First-principles data

r2SCAN+rVV10 gives tetragonal BeIn2Po4 [I-4] a formation energy per atom of -0.23 eV per atom.
DFT-r2SCAN predicts that SrCaAu4Sn2 [R-3m] has a formation energy per atom of -0.57 eV per atom.
DFT-r2SCAN gives C15 HoPt2 a formation energy per atom of -1.21 eV per atom.
DFT-r2SCAN predicts that Li7Ba2CuN4 [Imm2] has a formation energy per atom of -0.47 eV per atom.